Simulation summary

We ran r²SCAN on La2SnO5 (space group Pbam) and found that its low-frequency dielectric constant is 21.3.

When Ga4SiGeSe2 (space group I-4) is calculated with r²SCAN (remark: doubtful), the low-frequency dielectric constant is 14.9.

When CaMg2Al2N4 (space group Cm) is calculated with r²SCAN, the low-frequency dielectric constant is 15.0.

We ran r²SCAN on 19H-SiC and found that its low-frequency dielectric constant is 9.9. Measurements on SiC (phase not stated) find a static permittivity of 9.7 (substrate material).

When In2Al3PAs4 (space group I-4m2) (under 2 GPa) is calculated with r²SCAN, the low-frequency dielectric constant is 11.4.

When Sr3Pd2O6 (space group C2/c) is calculated with r²SCAN, the low-frequency dielectric constant is 12.6.

When CaPbF6 (space group Fm-3m) is calculated with BLYP, the low-frequency dielectric constant is 5.5.

We ran r²SCAN on Sc6SeO12 (space group R-3) and found that its low-frequency dielectric constant is 18.3.

When MnS3O9 (space group Cc) is calculated with r2SCAN+U and HSE06, the low-frequency dielectric constant is 7.4.

When CuGaC4P3N (space group R3m) is calculated with r2SCAN+D3(BJ)-ATM, the low-frequency dielectric constant is 4.2.

We ran r²SCAN on Rb2ScSi4O10F (space group I4/m) and found that its low-frequency dielectric constant is 6.2.

We ran r²SCAN on AgAuF6 (space group R-3) and found that its low-frequency dielectric constant is 13.3.